Simulation summary

Fr₂ICl [No. 166] by r²SCAN shifted to the HSE06 gap with spin–orbit coupling → refractive index n (λ → ∞) 1.69, high-frequency relative permittivity 2.87, 589 nm refractive index 1.73, Δn (long-wavelength limit) 0.010, birefringence Δn at 589 nm 0.012, constringence 30
Al(AsF6)F2 [C2/m] by r²SCAN → theoretical band gap E<sub>g</sub> 6.23 eV
Sn<sub>2</sub>TlCs<sub>2</sub>Br<sub>7</sub> [I4/mmm] by r²SCAN+rVV10 → number of 5p electrons per cesium atom in filled states 6.0, occupied Cs 5p band centre relative to the VBM -9.07 eV, number of 6s electrons per thallium atom in filled states 2.0, occupied Tl 6s band centre relative to the VBM -6.20 eV, number of 6p electrons per thallium atom in filled states 0.6, number of 5s electrons per tin atom in filled states 1.9
C<sub>4</sub>H<sub>8</sub>ClN<sub>3</sub>O [P2<sub>1</sub>/c] by r²SCAN+rVV10 → hull distance 140 meV/atom, cohesion energy 4.38 eV/atom, density 1.56 g/cm3
zircon-type ZrSiO<sub>4</sub>, nitrogen-for-oxygen substitution paired with an aluminum-for-silicon substitution (N<sub>O</sub>–Al<sub>Si</sub>) by r²SCAN (remark: Al_Si–N_O(+4) has rearranged away from the named sites) → ε(4+/3+) − E<sub>v</sub> 0.41 eV
PtAl(100)/Mg<sub>2</sub>SiO<sub>4</sub>(010) junction by r²SCAN+rVV10 → smallest cross-interface atomic separation 1.78 Å, interface dipole Δ 1.00 eV
VZnGa [P4/nmm] by r²SCAN → free-carrier plasma energy without interband screening 3.66 eV, lowest bare plasma energy over all polarisations 2.59 eV, lowest plasmon energy ħω_pl 15.91 eV, absorptance averaged over the solar spectrum in the opaque limit 40 %, VLT (10 nm film) 11 %, hyperbolic spectral bandwidth Δ(ħω) 0.00 eV
Mg2ZnBi2 [Ibam] by r²SCAN+rVV10 → reflectivity at 450 nm 64 %, reflectivity at 550 nm 55 %, reflectivity at 633 nm 52 %, reflectivity at 650 nm 52 %
GaSb(110)/Ta<sub>3</sub>N<sub>5</sub>(001) heterointerface by r²SCAN+rVV10 with HSE06 band edges → E<sub>v</sub>(film) - E<sub>v</sub>(substrate) 1.20 eV, E<sub>c</sub>(film) - E<sub>c</sub>(substrate) -0.42 eV
BeHgS2 [R3m] by PBEsol (remark: without LO-TO splitting) → ω<sub>max</sub>(Γ) 588 cm⁻¹
germanium-antimony-tellurium glass (47 at.% Ge, 21 at.% Sb and 32 at.% Te) by r²SCAN with HSE06's shift (remark: a learned potential made the glass; this method failed a lab check: Tauc gap, between like materials) → theoretical Tauc band gap 0.381 eV
YCuAsO [P4/nmm] by r²SCAN → difference in %R between polarizations (λ = 555 nm) 17 points